DFT results

According to revPBE, alpha-MnS (remark: not the ground state) has a net magnetic moment of 4.77 μB per formula unit.